Formula & Space group & Method & Unit-cell volume [Å³] & Number of atoms in the cell \\
\hline
triclinic Pb3Se2Br2 & P-1 & PET-MAD-S 1.6 (machine-learned potential) & 249.2 & 7 \\
orthorhombic Ta3WCN2 & Imm2 & DFT-PBEsol & 161.9 & 14 \\